Calculated properties

Formula & Symmetry & Functional & Remark & Bulk over shear modulus & Longitudinal sound speed [km/s] & Transverse sound speed [km/s] & Mean sound speed [km/s] & Debye temperature [K] & Minimum lattice thermal conductivity [W/(m K)] \\
\hline
LaMoO$_{4}$ & Cmcm, #63 & r2SCAN+U & - & 2.08 & 5.05 & 2.73 & 3.05 & 366 & 0.95 \\
YRhCuGe2 & I-4m2 & DFT-r2SCAN & metallic, and in good metals electrons carry most of the heat & 2.77 & 4.90 & 2.42 & 2.72 & 314 & 0.81 \\
Cu$_{3}$Ga$_{3}$Te$_{4}$Se$_{2}$ & Cc, #9 & r2SCAN+rVV10 & - & 2.12 & 4.13 & 2.22 & 2.48 & 253 & 0.56 \\
NbVGaC & P-3m1, #164 & DFT-r2SCAN & metallic, and in good metals electrons carry most of the heat & 1.69 & 6.76 & 3.89 & 4.32 & 544 & 1.4 \\
Hf2TiPt4Sb4 & I-42m & DFT-r2SCAN & - & 2.42 & 4.22 & 2.18 & 2.44 & 258 & 0.60 \\
C$_{20}$H$_{14}$N$_{4}$O$_{4}$ & P-1, #2 & r2SCAN+rVV10 & - & 3.01 & 3.72 & 1.79 & 2.01 & 279 & 0.89 \\
La3YMg & C2/m & DFT-r2SCAN & metallic, and in good metals electrons carry most of the heat & 1.73 & 3.17 & 1.81 & 2.01 & 184 & 0.36 \\
VCrB$_{3}$ & Cmcm, #63 & DFT-r2SCAN & metallic, and in good metals electrons carry most of the heat & 1.08 & 10.2 & 6.56 & 7.20 & 1071 & 3.2 \\
Sr$_{2}$CaZn$_{2}$ & P4/mbm, #127 & DFT-r2SCAN & metallic, and in good metals electrons carry most of the heat & 2.39 & 3.36 & 1.74 & 1.95 & 180 & 0.37 \\
Nb$_{10}$Ge$_{6}$N & P-31m, #162 & DFT-r2SCAN & metallic, and in good metals electrons carry most of the heat & 1.94 & 6.27 & 3.47 & 3.86 & 457 & 1.2 \\
ZrTi$_{2}$Co$_{2}$ & I4/mmm, #139 & DFT-r2SCAN & metallic, and in good metals electrons carry most of the heat & 3.23 & 5.82 & 2.73 & 3.07 & 365 & 1.0 \\
CaPdZn$_{2}$Ge & Imm2, #44 & DFT-r2SCAN & metallic, and in good metals electrons carry most of the heat & 3.51 & 4.15 & 1.89 & 2.13 & 239 & 0.63 \\